DFT results

Task: estimate the r2SCAN result for BeAl₂SnN₄ (Cm).
Answer: volume of the unit cell (Z = 6) 513.6 Å³